compound  space group  theory  mean linear thermal expansion at 300 K by a learned potential [10⁻⁶/K]  mean Grüneisen parameter at 300 K by a learned potential  thermal pressure coefficient at 300 K by a learned potential [MPa/K]  thermal expansion along a at 300 K by a learned potential [10⁻⁶/K]  thermal expansion along b at 300 K by a learned potential [10⁻⁶/K]  thermal expansion along c at 300 K by a learned potential [10⁻⁶/K]
Cu2S (copper sulfide)  Fm-3m  a learned potential, quasi-harmonic to first order, on a structure that the potential relaxed and DFT didn't  27.3  3.01  8.32  27.3  27.3  27.3